Calculated properties

With DFT (r2SCAN), we obtain for TiTa4Nb (P-3m1) a total magnetic moment per formula unit of 0.73 μB.